Computed values

MACE-MPA-0 (machine-learned potential) predicts that tetragonal CuHgLiS4Sn (No. 82) has a conventional cell volume of 363.4 Å³ and a number of formula units Z of 2.

GGA-PBEsol gives cubic CoPSe (No. 198) a unit cell volume of 168.3 Å³ and a number of formula units Z of 4.